First-principles data

SevenNet-l3i5 (machine-learned potential) predicts that Rb2AcYTe4 (P2/m) has a volume of the conventional unit cell of 332.6 Å³ and a number of atoms in the cell of 8. GGA-PBEsol predicts that monoclinic Mn2Au4Zn3 (C2/m) has a volume of the conventional unit cell (18 atoms) of 274.6 Å³. r²SCAN gives tetragonal NaTl4 (I4/mmm) a volume of the conventional unit cell of 330.3 Å³ and a number of atoms in the cell of 10. r²SCAN gives triclinic Pd4Cu5Al (P-1) a volume of the conventional unit cell of 130.6 Å³, a number of formula units Z of 1 and a volume per atom of 13.06 Å³. GGA-PBE predicts that hexagonal ScMg2Ir2Ga3 (P-6m2) has a volume of the conventional unit cell of 140.6 Å³ and a number of atoms in the cell of 8. r²SCAN predicts that cubic Hf3ZrN4 (Pm-3m) has a volume of the conventional unit cell of 93.60 Å³ and a number of formula units Z of 1. HSE03 predicts that SrAu2InSn (Imm2) has a volume of the conventional unit cell (Z = 2) of 253.6 Å³. r²SCAN predicts that MgIn2ZnF6 (Fm-3m) has a volume of the conventional unit cell of 548.9 Å³ and a number of formula units Z of 4. r2SCAN+rVV10 gives hexagonal URuSb (P-62m) a volume of the conventional unit cell (9 atoms) of 187.7 Å³. r2SCAN+rVV10 gives monoclinic Na4EuSi2Se6 (C2) a volume of the conventional unit cell of 640.9 Å³ and a number of atoms in the cell of 26. PET-MAD-S 1.6+D3(BJ) (machine-learned potential) predicts that orthorhombic MgCdF4 (Cmmm) has a volume of the conventional unit cell of 155.0 Å³, a number of formula units Z of 2 and a volume per atom of 12.92 Å³. r²SCAN predicts that orthorhombic La2IrCuSn4 (Amm2) has a volume of the conventional unit cell of 397.0 Å³ and a number of formula units Z of 2.